Calculated properties

1. VMoPt2 (P4/mmm): r²SCAN Re ε_r at 633 nm wavelength 4.0, optical dielectric constant (imaginary part, 633 nm) 41
2. Ca2TiIr4Si3 (P-4m2): r²SCAN Re ε_r at 633 nm wavelength 4.6, optical dielectric constant (imaginary part, 633 nm) 17
3. Pt2RhHf (P4/mmm): r²SCAN Re ε_r at 633 nm wavelength 12, optical dielectric constant (imaginary part, 633 nm) 26
4. La6SbSe2S3 (C2/m): r2SCAN+rVV10 Re ε_r at 633 nm wavelength 0.75, optical dielectric constant (imaginary part, 633 nm) 2.8
5. PdAs2 (Pa-3): r²SCAN Re ε_r at 633 nm wavelength 12, optical dielectric constant (imaginary part, 633 nm) 34
6. MgPtZn4 (F-43m): r²SCAN Re ε_r at 633 nm wavelength 18, optical dielectric constant (imaginary part, 633 nm) 32
7. ordered SrMg0.5Zn1.5Ge2 (P-4m2): r²SCAN Re ε_r at 633 nm wavelength 9.9, optical dielectric constant (imaginary part, 633 nm) 15
8. Sn2AuTe (R-3m): r2SCAN+rVV10 Re ε_r at 633 nm wavelength -24, optical dielectric constant (imaginary part, 633 nm) 26
9. InAu2Ag2 (C2/m): r²SCAN Re ε_r at 633 nm wavelength -16, optical dielectric constant (imaginary part, 633 nm) 11
10. PdMg5 (Pmma): r²SCAN Re ε_r at 633 nm wavelength -24, optical dielectric constant (imaginary part, 633 nm) 13
11. CeMg2Si2 (P4/mmm): r²SCAN Re ε_r at 633 nm wavelength 4.9, optical dielectric constant (imaginary part, 633 nm) 18
12. Y8Ge3Se4S (R-3m): r²SCAN Re ε_r at 633 nm wavelength 5.5, optical dielectric constant (imaginary part, 633 nm) 9.0
13. AuFr (Cmcm): r²SCAN Re ε_r at 633 nm wavelength 6.5, optical dielectric constant (imaginary part, 633 nm) 7.0
14. Nb4Ba4O11 (P4/mmm): r²SCAN Re ε_r at 633 nm wavelength -1.6, optical dielectric constant (imaginary part, 633 nm) 1.6
15. Sn2CuPtY (I-4m2): r²SCAN Re ε_r at 633 nm wavelength -0.77, optical dielectric constant (imaginary part, 633 nm) 15
16. ZnPt2PdSc2 (Ibam): r²SCAN Re ε_r at 633 nm wavelength -2.4, optical dielectric constant (imaginary part, 633 nm) 26
17. RuCoY2Si2 (P-4m2): r²SCAN Re ε_r at 633 nm wavelength 1.6, optical dielectric constant (imaginary part, 633 nm) 15
18. Ca2AgSb (Fm-3m): r2SCAN+rVV10 Re ε_r at 633 nm wavelength 2.1, optical dielectric constant (imaginary part, 633 nm) 10
19. Ir6HfSc (P4/mmm): r²SCAN Re ε_r at 633 nm wavelength -3.0, optical dielectric constant (imaginary part, 633 nm) 27
20. SnAg2Te3 (Imm2): r2SCAN+rVV10 Re ε_r at 633 nm wavelength 7.0, optical dielectric constant (imaginary part, 633 nm) 5.0
21. AuBa2At (R-3m): r2SCAN+rVV10 Re ε_r at 633 nm wavelength 1.3, optical dielectric constant (imaginary part, 633 nm) 4.6
22. Zn9Cu3Zr (C2/m): r²SCAN Re ε_r at 633 nm wavelength -6.9, optical dielectric constant (imaginary part, 633 nm) 16
23. Zn3Ba4Si5 (P-6m2): r²SCAN Re ε_r at 633 nm wavelength 3.6, optical dielectric constant (imaginary part, 633 nm) 9.7
24. Ir2Ce3B2N3 (I4/mmm): r²SCAN Re ε_r at 633 nm wavelength 8.4, optical dielectric constant (imaginary part, 633 nm) 10